First-principles data

PBEsol predicts that the Mg<sub>Nb</sub> defect (4-fold site) in gamma-Nb<sub>4</sub>N<sub>3</sub> [I4/mmm] (substitution level 1/20) has a substitutional energy of 1.2 eV.